Calculated properties

- Hf₃TiCr₂Si₄ in #38, -1% uniaxial strain along [100]: r2SCAN first-shell Ti bond distance (max.) 2.654 angstrom, average transverse strain 0.286 %
- rhombohedral BaTiO₃, at 5 GPa: r2SCAN (remark: doubtful: two programs disagree under PBEsol) first-shell Ti bond distance (max.) 2.060 angstrom